First-principles data

[r²SCAN+U] CoVO3 (P-1): constant-volume specific heat capacity at 298 K = 0.597 J/(g K)
[r2SCAN] CaCuP4O12 (C2/c, #15): constant-volume specific heat capacity at 298 K = 0.680 J/(g K)
[r2SCAN] NaMnSb (P4/nmm, #129): constant-volume specific heat capacity at 298 K = 0.361 J/(g K)
[r²SCAN+rVV10] Cu3TaTe2Se2 (Cmm2, #35): constant-volume specific heat capacity at 298 K = 0.243 J/(g K)
[r²SCAN+rVV10] C4H6CdClN2O4P (P-1, #2): constant-volume specific heat capacity at 298 K = 0.695 J/(g K)
[r2SCAN] Ca5SnS6 (C2/m, #12): constant-volume specific heat capacity at 298 K = 0.545 J/(g K)
[r2SCAN] Zn3BeSe4 (P-43m, #215): constant-volume specific heat capacity at 298 K = 0.351 J/(g K)
[r2SCAN] Mg4Sb2O9 (P-3c1, #165): constant-volume specific heat capacity at 298 K = 0.560 J/(g K)
[r²SCAN+rVV10] NaClO4·2H2O (P-1, #2): constant-volume specific heat capacity at 298 K = 1.12 J/(g K)
[r2SCAN] Sc2(SeO3)(SeO4)(TeO3) (P2_1/c, #14): constant-volume specific heat capacity at 298 K = 0.519 J/(g K)
[r2SCAN] SrAgF5 (C2/c, #15): constant-volume specific heat capacity at 298 K = 0.533 J/(g K)
[r2SCAN] LaCuHf2N4 (Cmcm, #63): constant-volume specific heat capacity at 298 K = 0.261 J/(g K)
[r²SCAN+U] LiInMo3O8 (P3m1, #156): constant-volume specific heat capacity at 298 K = 0.431 J/(g K)
[r2SCAN] Sr6CuRu2O12 (C2/m, #12): constant-volume specific heat capacity at 298 K = 0.443 J/(g K)
[r2SCAN] CuInF6 (R-3, #148): constant-volume specific heat capacity at 298 K = 0.567 J/(g K)
[r2SCAN] olivine-type Mg2GeS4: constant-volume specific heat capacity at 298 K = 0.620 J/(g K)
[r2SCAN] stannite silver zinc tin sulfide: constant-volume specific heat capacity at 298 K = 0.349 J/(g K)
[r²SCAN+rVV10] SnHPO4 (P21/c): constant-volume specific heat capacity at 298 K = 0.497 J/(g K)
[r2SCAN] Cu6TaVS8 (P-4m2, #115): constant-volume specific heat capacity at 298 K = 0.410 J/(g K)
[r2SCAN] Zn2SnSiAs4 (I-4, #82): constant-volume specific heat capacity at 298 K = 0.319 J/(g K)
[r²SCAN+rVV10] Rb2NaRhCl6 (P-3m1, #164): constant-volume specific heat capacity at 298 K = 0.460 J/(g K)
[r2SCAN] LaHfSbO6 (P312, #149): constant-volume specific heat capacity at 298 K = 0.323 J/(g K)
[r2SCAN] BaMgB2O5 (P2_1/c, #14): constant-volume specific heat capacity at 298 K = 0.542 J/(g K)
[r²SCAN+U] NiCrO(PO4) (C2/c, #15): constant-volume specific heat capacity at 298 K = 0.599 J/(g K)
[r2SCAN] Er3GaS6 (Cmc21): constant-volume specific heat capacity at 298 K = 0.298 J/(g K)
[r2SCAN] Ba2PdF6 (Cmce, #64): constant-volume specific heat capacity at 298 K = 0.406 J/(g K)
[r²SCAN+rVV10] Pb3SbBr3 (P2_1/m, #11): constant-volume specific heat capacity at 298 K = 0.175 J/(g K)
[r²SCAN+rVV10] Na3Tl3GeI8 (R-3m): constant-volume specific heat capacity at 298 K = 0.209 J/(g K)
[r2SCAN] TlAs2O6 (P-31m): constant-volume specific heat capacity at 298 K = 0.352 J/(g K)
[r2SCAN] CuUO4 (P21/c): constant-volume specific heat capacity at 298 K = 0.329 J/(g K)
[r2SCAN] MnC4N6 (P42/mnm): constant-volume specific heat capacity at 298 K = 0.939 J/(g K)
[r2SCAN] GaTaO4 (gallium tantalate) (Pna2_1, #33): constant-volume specific heat capacity at 298 K = 0.352 J/(g K)